First-principles data

MgLi6Te4 [P-4m2, #115]
functional: r2SCAN
volume of the unit cell: 548.9 Å³
number of atoms in the cell: 22

RhIrMo2 [Cmmm, #65]
functional: SCAN
volume of the unit cell (Z = 2): 115.0 Å³
volume per atom: 14.37 Å³